{"compound": "TlRaO₃", "space_group": "Pm-3m, cubic", "method": "r²SCAN, Reuss's bound at 300 K", "r2SCAN Reuss-averaged bulk modulus at 300 K [GPa]": 93.2}
{"compound": "Ca5V3O12F", "space_group": "P-1", "method": "DFT (r2SCAN)", "maximum polar LO phonon wavenumber [1/cm]": 937}
{"compound": "IrNiPd₄", "space_group": "Amm2, orthorhombic", "method": "vdW-DF2", "mean density of states in a window of roughly ±0.2 eV centred on EF [states/eV per atom]": 1.826, "degree of spin polarisation around EF [%]": -34.80, "largest local magnetic moment (spin contribution) [μ_B]": 0.947}
{"compound": "V12Rh3Pt", "space_group": "Pmmm", "method": "DFT (r2SCAN)", "plasma energy ħω_p [eV]": 3.40, "root-mean-square Fermi velocity [×10⁵ m/s]": 2.98, "ρ0λ product [×10⁻¹⁶ Ω m²]": 13.6, "minimum plasma frequency [eV]": 3.30, "largest principal plasma frequency [eV]": 3.47, "ρ × λ (best axis) [×10⁻¹⁶ Ω m²]": 13.2}
{"compound": "Ag₃Sn₂Ge₃P₆", "space_group": "I-43m, cubic", "system": "electrons in the conduction band", "method": "HSE06+SOC", "Seebeck coefficient at 300 K and a carrier concentration of 1e+18 cm⁻³ [μV/K]": -452, "Seebeck coefficient at 300 K and a carrier concentration of 1e+19 cm⁻³ [μV/K]": -260, "Seebeck coefficient at 300 K and a carrier concentration of 1e+20 cm⁻³ [μV/K]": -101, "Seebeck coefficient at 300 K and a carrier concentration of 1e+21 cm⁻³ [μV/K]": -39}
{"compound": "LaZnAs", "space_group": "P6₃/mmc, hexagonal", "method": "DFT (PBEsol)", "average volume per atom [Å³/atom]": 21.7}
{"compound": "Pd₆Ag₅Sb", "space_group": "Immm, orthorhombic", "method": "DFT (r2SCAN)", "Fermi-level density of states g(EF) in the presence of SOC [per eV per atom]": 0.26}
{"compound": "ReTeS", "space_group": "F-43m, cubic", "method": "DFT (r2SCAN)", "Re–S nearest-neighbor distance [Å]": 2.33, "Re–Te nearest-neighbor distance [Å]": 2.82}